r2SCAN+rVV10 gives CaCl2-type CaBr2 (Pnnm) a total magnetic moment of 0.00 μB/formula unit.
DFT (r2SCAN) gives cubic Cl₃RbSr a total magnetic moment of 0.00 μB/formula unit.
DFT (r2SCAN) gives H₂PaTe (Pmmn) a total magnetic moment of 1.0 μB/formula unit.
r2SCAN+U+rVV10 predicts that RbAgFeBr5 (C2/c) has a total magnetic moment of 0.00 μB/formula unit.
r2SCAN+rVV10 predicts that CoIr₃Mn₄Si₄ (Pm) (remark: another spin order may be lower) has a total magnetic moment of 14.74 μB/formula unit.
vdW-DF2 gives Heusler GaMnRu₂ (remark: in its own antiferromagnetic order) a total magnetic moment of 0.00 μB/formula unit.
hybrid DFT (HSE06) gives B₃O₆Y (C2) a total magnetic moment of 0.00 μB/formula unit.
hybrid DFT (HSE06) predicts that Ca₅MnO₆ (C2/m) has a total magnetic moment of 0.00 μB/formula unit.